Calculated properties

MgTaN2 [I41/amd] was studied in r2SCAN, where its share of the positive part of the expansion at 300 K that modes with a negative Grüneisen parameter cancel, by r2SCAN equals 0.00 % and its mean linear thermal expansion at 300 K in the full quasi-harmonic approximation by r2SCAN equals 8.9 10⁻⁶/K.

Within r2SCAN, the Pd-Pt-Ga compound Pd4Pt5Ga4 [No. 87] is found to have a states at Fermi level with spin-orbit coupling of 0.36 per eV per atom.

a film of CoGa(110) (Pm-3m) on Mg(0001) (P6_3/mmc) was studied in r²SCAN+rVV10, where its work of separation equals 2.08 J/m², its shortest distance across equals 2.56 Å and its contact potential equals 1.13 eV.

Mg on Ge's site in MgGeN2 [I-42d] (in equilibrium with the phases into which the crystal would decompose) was studied in r²SCAN with HSE06 band edges (remark: further charges may be stable), where its formation energy with Fermi level in mid gap equals 2.95 eV.